* tetragonal sodium tetrathiovanadate (P-42_1c): r²SCAN field gradient Vzz (V) -0.57 ×10²¹ V/m², field gradient's asymmetry (V) 0.08, quadrupole coupling size (V) 0.714 MHz, highest NQR line (V) 0.153 MHz
* rhombohedral Mn3Ag4CsCl12 (R32): r2SCAN+U+rVV10 field gradient Vzz (Cs) 7.34 ×10²¹ V/m², field gradient's asymmetry (Cs) 0.00, quadrupole coupling size (Cs) 0.609 MHz, highest NQR line (Cs) 0.131 MHz, field gradient Vzz (Mn) 0.15 ×10²¹ V/m², field gradient's asymmetry (Mn) 0.86
* LiTlBaBr4 (P21/m): r2SCAN+rVV10 field gradient Vzz (Ba) 6.10 ×10²¹ V/m², field gradient's asymmetry (Ba) 0.79, quadrupole coupling size (Ba) 34.8 MHz, highest NQR line (Ba) 19.1 MHz
* hexagonal Au6Ba2Si3 (P-62m): r²SCAN field gradient Vzz (Ba) -0.54 ×10²¹ V/m², field gradient's asymmetry (Ba) 0.00, quadrupole coupling size (Ba) 3.06 MHz, highest NQR line (Ba) 1.53 MHz, field gradient Vzz (Si) 1.12 ×10²¹ V/m²
* Ti10Ga6N (P-31m): r²SCAN field gradient Vzz (Ga) 6.40 ×10²¹ V/m², field gradient's asymmetry (Ga) 0.47, quadrupole coupling size (Ga) 26.5 MHz, highest NQR line (Ga) 13.7 MHz, field gradient Vzz (N) -0.03 ×10²¹ V/m²
* Mg3Au3Zn2 (Immm): r²SCAN field gradient Vzz (Zn) -2.14 ×10²¹ V/m², field gradient's asymmetry (Zn) 0.17, quadrupole coupling size (Zn) 6.31 MHz, highest NQR line (Zn) 1.88 MHz
* tetragonal RhMg2CaBa (P4/mmm): r²SCAN field gradient Vzz (Ba) -2.10 ×10²¹ V/m², quadrupole coupling size (Ba) 12.0 MHz, highest NQR line (Ba) 5.99 MHz, field gradient Vzz (Ca) -4.75 ×10²¹ V/m², field gradient's asymmetry (Ca) 0.00
* tetragonal VMg14CaO16 (P4/mmm): r2SCAN+U field gradient Vzz (Ca) -3.97 ×10²¹ V/m², field gradient's asymmetry (Ca) 0.00, quadrupole coupling size (Ca) 3.91 MHz, highest NQR line (Ca) 0.838 MHz, field gradient Vzz (V) 0.147 ×10²¹ V/m², field gradient's asymmetry (V) 0.04
* AgInAlSe4 (I-4): r2SCAN+rVV10 field gradient Vzz (Al) 0.67 ×10²¹ V/m², field gradient's asymmetry (Al) 0.00, quadrupole coupling size (Al) 2.38 MHz, highest NQR line (Al) 0.713 MHz, field gradient Vzz (Se) 11.3 ×10²¹ V/m², field gradient's asymmetry (Se) 0.73
* hexagonal GaCrNbC (P-6m2): r²SCAN field gradient Vzz (Nb) 4.85 ×10²¹ V/m², field gradient's asymmetry (Nb) 0.00, quadrupole coupling size (Nb) 37.5 MHz, highest NQR line (Nb) 6.25 MHz, field gradient Vzz (Cr) 1.07 ×10²¹ V/m², field gradient's asymmetry (Cr) 0.00
* tetragonal SnHfBiO6 (P4_2nm): r²SCAN field gradient Vzz (Bi) 14.0 ×10²¹ V/m², field gradient's asymmetry (Bi) 0.12, quadrupole coupling size (Bi) 143 MHz, highest NQR line (Bi) 23.8 MHz, field gradient Vzz (Hf) 13.8 ×10²¹ V/m², field gradient's asymmetry (Hf) 0.41
* C2H2CaO4 (P43212): r2SCAN+rVV10 field gradient Vzz (Ca) 2.98 ×10²¹ V/m², field gradient's asymmetry (Ca) 0.34, quadrupole coupling size (Ca) 2.94 MHz, highest NQR line (Ca) 0.622 MHz, field gradient Vzz (H) 2.49 ×10²¹ V/m², field gradient's asymmetry (H) 0.03
* La4As2PTe (P2/m): r2SCAN+rVV10 field gradient Vzz (P) 0.34 ×10²¹ V/m², field gradient's asymmetry (P) 0.47, field gradient Vzz (Te) -1.71 ×10²¹ V/m², field gradient's asymmetry (Te) 0.26
* monoclinic RhTi4Zr (C2/m): r²SCAN field gradient Vzz (Zr) 4.07 ×10²¹ V/m², field gradient's asymmetry (Zr) 0.33, quadrupole coupling size (Zr) 17.3 MHz, highest NQR line (Zr) 5.09 MHz, field gradient Vzz (Rh) -4.44 ×10²¹ V/m², field gradient's asymmetry (Rh) 0.88
* orthorhombic GaPt2Ca2 (Immm): r²SCAN field gradient Vzz (Ca) -2.61 ×10²¹ V/m², field gradient's asymmetry (Ca) 0.54, quadrupole coupling size (Ca) 2.58 MHz, highest NQR line (Ca) 0.535 MHz, field gradient Vzz (Ga) 11.5 ×10²¹ V/m², field gradient's asymmetry (Ga) 0.40
* tetragonal PdRuHf2Sb2 (I-42d): r²SCAN field gradient Vzz (Hf) -8.92 ×10²¹ V/m², field gradient's asymmetry (Hf) 0.90, quadrupole coupling size (Hf) 727 MHz, highest NQR line (Hf) 142 MHz, field gradient Vzz (Ru) 0.43 ×10²¹ V/m², field gradient's asymmetry (Ru) 0.00
* Hf2NiN (Cmcm): r²SCAN field gradient Vzz (Ni) -8.49 ×10²¹ V/m², field gradient's asymmetry (Ni) 0.67, quadrupole coupling size (Ni) 33.2 MHz, highest NQR line (Ni) 17.8 MHz, field gradient Vzz (N) -2.55 ×10²¹ V/m², field gradient's asymmetry (N) 0.12
* cubic LaBaB12 (Fm-3m): r²SCAN field gradient Vzz (Ba) 0.00 ×10²¹ V/m², field gradient Vzz (La) 0.00 ×10²¹ V/m², field gradient Vzz (B) -0.98 ×10²¹ V/m², field gradient's asymmetry (B) 0.15, quadrupole coupling size (B) 0.963 MHz, highest NQR line (B) 0.484 MHz
* orthorhombic AuMnCr2N (Pmm2): r²SCAN field gradient Vzz (Mn) -6.75 ×10²¹ V/m², field gradient's asymmetry (Mn) 0.09, quadrupole coupling size (Mn) 53.9 MHz, highest NQR line (Mn) 16.1 MHz, field gradient Vzz (N) 1.50 ×10²¹ V/m², field gradient's asymmetry (N) 0.22
* orthorhombic Ba6TeSe4 (Cmcm): r2SCAN+rVV10 field gradient Vzz (Te) 7.51 ×10²¹ V/m², field gradient's asymmetry (Te) 0.63
* orthorhombic Ti3Ge (Cmcm): r²SCAN field gradient Vzz (Ge) -2.86 ×10²¹ V/m², field gradient's asymmetry (Ge) 0.67, quadrupole coupling size (Ge) 13.5 MHz, highest NQR line (Ge) 2.17 MHz
* Ti2Cu3Al3 (Pmmm): r²SCAN field gradient Vzz (Ti) 0.35 ×10²¹ V/m², field gradient's asymmetry (Ti) 0.41, quadrupole coupling size (Ti) 2.07 MHz, highest NQR line (Ti) 0.437 MHz
* tetragonal dicobalt germanide (P4/nmm): r²SCAN field gradient Vzz (Ge) -4.28 ×10²¹ V/m², field gradient's asymmetry (Ge) 0.00, quadrupole coupling size (Ge) 20.3 MHz, highest NQR line (Ge) 3.38 MHz
* rhombohedral MoCd3Na4O8 (R-3m): r²SCAN field gradient Vzz (Cd) -13.4 ×10²¹ V/m², field gradient's asymmetry (Cd) 0.95, field gradient Vzz (Mo) -0.35 ×10²¹ V/m², field gradient's asymmetry (Mo) 0.00, quadrupole coupling size (Mo) 0.188 MHz, highest NQR line (Mo) 0.056 MHz
* orthorhombic InRh6Mn5 (Immm): r²SCAN field gradient Vzz (In) -1.96 ×10²¹ V/m², field gradient's asymmetry (In) 0.75, quadrupole coupling size (In) 36.5 MHz, highest NQR line (In) 5.80 MHz
* triclinic Pu3CaK2O12 (P-1): r2SCAN+U field gradient Vzz (K) -2.50 ×10²¹ V/m², field gradient's asymmetry (K) 0.90, quadrupole coupling size (K) 3.65 MHz, highest NQR line (K) 2.06 MHz, field gradient Vzz (Ca) -0.86 ×10²¹ V/m², field gradient's asymmetry (Ca) 0.48
* triclinic Pt7Rh4W (P-1): r²SCAN field gradient Vzz (W) 3.96 ×10²¹ V/m², field gradient's asymmetry (W) 0.51
* monoclinic CsGeBr2F (Cm): r2SCAN+rVV10 field gradient Vzz (Cs) -1.16 ×10²¹ V/m², field gradient's asymmetry (Cs) 0.39, quadrupole coupling size (Cs) 0.096 MHz, highest NQR line (Cs) 0.020 MHz, field gradient Vzz (Ge) -13.4 ×10²¹ V/m², field gradient's asymmetry (Ge) 0.00
* Ca3GeO (Pnma): r²SCAN field gradient Vzz (Ge) -1.72 ×10²¹ V/m², field gradient's asymmetry (Ge) 0.80, quadrupole coupling size (Ge) 8.16 MHz, highest NQR line (Ge) 1.29 MHz, field gradient Vzz (O) 0.062 ×10²¹ V/m², field gradient's asymmetry (O) 0.87
* Ag2Au3In (Cmmm): r²SCAN field gradient Vzz (In) 2.09 ×10²¹ V/m², field gradient's asymmetry (In) 0.60, quadrupole coupling size (In) 39.0 MHz, highest NQR line (In) 6.31 MHz
* Ca3Pt3Si (C2/m): r²SCAN field gradient Vzz (Si) 2.20 ×10²¹ V/m², field gradient's asymmetry (Si) 0.10
* tetragonal Ga4CuNi3La2 (P-4m2): r²SCAN field gradient Vzz (La) 4.48 ×10²¹ V/m², field gradient's asymmetry (La) 0.39, quadrupole coupling size (La) 22.3 MHz, highest NQR line (La) 4.71 MHz, field gradient Vzz (Cu) 2.68 ×10²¹ V/m², field gradient's asymmetry (Cu) 0.00